{"compound": "CsKO", "space_group": "P21/c", "method": "r²SCAN", "unit-cell volume (12 atoms) [Å³]": 334.3}
{"compound": "RhCu2Au", "space_group": "P4/mmm", "method": "r²SCAN", "unit-cell volume [Å³]": 54.28, "number of atoms in the cell": 4, "volume per atom [Å³]": 13.57}
{"compound": "BaAu2SiS4", "space_group": "I-42m", "method": "HSE06", "unit-cell volume (16 atoms) [Å³]": 366.7}
{"compound": "Sr2Pd2Au2As2BiSb", "space_group": "Imma", "method": "SevenNet-0 (machine-learned potential)", "unit-cell volume [Å³]": 975.8, "number of atoms in the cell": 40}